{"compound": "CaLa₃Ru", "space_group": "Pm-3m", "method": "r²SCAN", "unscreened plasma energy of free electrons [eV]": 2.95, "lowest plasmon [eV]": 9.92, "plasmonic quality −ε1/ε2 at 633 nm": 0.05, "sunlight absorbed by an opaque piece [%]": 41, "daylight through a 10 nm film [%]": 30, "mean interband ε2 from 800 to 2500 nm": 37}
{"compound": "Ti₈CN₂", "space_group": "C2/m", "method": "r²SCAN", "bulk modulus [GPa]": 167}
{"compound": "WRh4Zn3", "space_group": "P4/mmm", "method": "r²SCAN", "field gradient Vzz (W) [×10²¹ V/m²]": 2.32, "field gradient's asymmetry (W)": 0.00, "field gradient Vzz (Rh) [×10²¹ V/m²]": -4.35, "field gradient's asymmetry (Rh)": 0.97}
{"compound": "a-SiN (atomic ratio Si:N = 86:14, mass density 2.344 g cm⁻³)", "method": "r²SCAN+rVV10", "remark": "a learned potential made the glass; this method failed its lab check; its conductivities tend to be low", "Allen-Feldman thermal conductivity (600 K) [W/(m K)]": 0.830}